DFT results

Calculations on MnCo₂Pd (P4mm) with GGA-PBEsol (remark: another spin order may be lower) yield a magnetic moment per formula unit of 7.27 μB.
With r²SCAN, we obtain for Cr₃MnO₈ (Cm) (remark: another spin order may be lower) a total spin moment of 9.0 μB per formula unit.
Calculations on Rb₂LiCrBr₆ (P-3m1) with r²SCAN+U+rVV10 yield a magnetic moment of 0.00 μB/formula unit.
Calculations on CoNi5O6 (P-3m1) with AM05 (remark: another spin order may be lower) yield a net magnetic moment of 1.00 μB per formula unit.
With r²SCAN+U+rVV10, we obtain for CuFeO(OH)F2 (P1) a net magnetic moment of 0.00 μB/formula unit.
With GGA-PBE, we obtain for C14 Laves phase DyMg₂ (remark: 4f moments left out) a magnetic moment of 0.00 μB per formula unit.
Calculations on CoGaTe3 (P-3m1) with r²SCAN+rVV10 yield a magnetic moment of 0.00 μB/formula unit.
Calculations on mercury(II) bromide iodide (Pmmn) with r²SCAN+D3 yield a total magnetic moment of 0.00 μB per formula unit.
With r²SCAN, we obtain for CsCa₄Ta₄VO₁₆ (P2₁/c) a total magnetic moment of 0.00 μB per formula unit.
With r²SCAN0, we obtain for AgCd2F5 (Cmcm) a net moment of 0.00 μB/formula unit.
Calculations on Mg₂InAsN₄ (Pmn2₁) with r²SCAN yield a magnetic moment of 0.00 μB/formula unit.
Calculations on TiFeAl (Pnma) with r²SCAN yield a net magnetic moment of 2.0 μB/formula unit.